{"compound": "Be₃Co₄As", "space_group": "Im3̄m, #229", "method": "r2SCAN", "mass density [g/cc]": 7.53, "crystal binding energy relative to isolated atoms [eV per atom]": 4.34, "DOS at the Fermi level [per eV per atom]": 0.21}
{"compound": "HfSb₂O₆", "space_group": "P3, #143", "method": "r²SCAN+rVV10", "total magnetic moment per atom [μB/atom]": 0.00}
{"compound": "CdTlAsTe₃", "space_group": "R3m, #160", "method": "HSE06", "theoretical Eg [eV]": 0.55}
{"compound": "CuCs₃F₅", "space_group": "C2/c, #15", "method": "r2SCAN", "cell volume per atom [Å^3/atom]": 22.6}